Simulation summary

compound; symmetry; method; result
Hg2BeTe3; P-3m1; PET-OMat-S (machine-learned potential); "unit cell volume 155.0 Å³; number of formula units Z 1"
TiRuO3; P2_1/m; r²SCAN; "unit cell volume 116.0 Å³; number of atoms in the cell 10; volume per atom 11.60 Å³"
SrThAsP; R3m; r2SCAN+rVV10; "volume of the conventional unit cell (hexagonal axes) 340.4 Å³; number of formula units Z 3; volume per atom 28.37 Å³"
LaNiGa2; Cmcm; r²SCAN; "unit cell volume 316.0 Å³; number of atoms in the cell 16"
TiW2; I4/mmm; r²SCAN; "unit-cell volume 95.58 Å³; number of formula units Z 2"
TiScBr6; R-3; r²SCAN; "volume of the unit cell (hexagonal axes, Z = 3) 673.1 Å³; volume per atom 28.05 Å³"
AgInSe2 (AISe); I4_1/amd; r²SCAN; "unit-cell volume (16 atoms) 361.9 Å³; volume per atom 22.62 Å³"
w-boron nitride; P6_3mc; r²SCAN; "unit-cell volume (Z = 2) 23.65 Å³; volume per atom 5.913 Å³"
InGa7Sb8; P3m1; PET-MAD-S 1.6+D3(BJ) (machine-learned potential); unit-cell volume (16 atoms) 466.4 Å³
CrZn; P4/mmm; PBE; "unit cell volume 27.94 Å³; number of formula units Z 1"
TlAgZrSe3; P2_1/m; r2SCAN+rVV10; "unit cell volume 302.8 Å³; number of formula units Z 2"
MnCu2In; Fm-3m; PET-OMat-S (machine-learned potential); "unit-cell volume 236.4 Å³; number of formula units Z 4"
Sr2SnWO6; P-1; r²SCAN; cell volume (Z = 4) 599.2 Å³
YB6 (yttrium hexaboride); Pm-3m; PET-OMAD-S (machine-learned potential); "unit cell volume 67.69 Å³; number of formula units Z 1; volume per atom 9.670 Å³"
Cd3Pb2Se5; Imm2; PET-OMAD-S (machine-learned potential); "cell volume 629.2 Å³; number of atoms in the cell 20; volume per atom 31.46 Å³"
YTi2InC; P4/mmm; r²SCAN; volume of the unit cell (5 atoms) 89.41 Å³
Zn2OS; I-42d; r2SCANh; unit cell volume (Z = 4) 242.9 Å³
RbK2Br3; P1; LDA; "unit-cell volume 411.0 Å³; number of atoms in the cell 12; volume per atom 34.25 Å³"
SrTaNO2; C2/m; PBEsol; unit cell volume (Z = 8) 522.0 Å³
KTl2BiCl6; R-3; r2SCAN+rVV10; cell volume V (hexagonal axes, Z = 3) 980.7 Å³
EuIn2As2; P63/mmc; r²SCAN; "conventional cell volume (Z = 2) 278.3 Å³; volume per atom 27.83 Å³"
HfNbV2C4; Pmm2; SOGGA11; "unit cell volume 85.49 Å³; number of formula units Z 1"
RbInNpCl6; P4_2nm; r2SCAN+rVV10; "unit cell volume (18 atoms) 649.8 Å³; volume per atom 36.10 Å³"
In3P2Sb; I-4m2; PET-OMat-S (machine-learned potential); "volume of the unit cell 355.2 Å³; number of formula units Z 2"
HfNbCrN3; P3m1; PBE; "volume of the unit cell 63.64 Å³; number of atoms in the cell 6"
LaAu2CdGa2; P-3m1; MACE-MPA-0 (machine-learned potential); "cell volume 129.3 Å³; number of atoms in the cell 6"
Nb11W; Cmmm; HSE06; "conventional cell volume (24 atoms) 422.8 Å³; volume per atom 17.62 Å³"
D03 Fe3Ga; -; PBEsol; cell volume V (Z = 4) 184.9 Å³
Cd8S3Se5; C2/m; PET-MAD-S 1.6 (machine-learned potential); "cell volume 700.0 Å³; number of formula units Z 2; volume per atom 21.87 Å³"
GeSi3O8; R3m; PBEsol; "unit-cell volume (hexagonal axes) 660.4 Å³; number of atoms in the cell 36"
NaLi2IrH6; P-3m1; SevenNet-0 (machine-learned potential); "unit cell volume 118.8 Å³; number of formula units Z 1"
Mg5InSn3; P63/mcm; r²SCAN; "volume of the unit cell 418.5 Å³; number of formula units Z 2; volume per atom 23.25 Å³"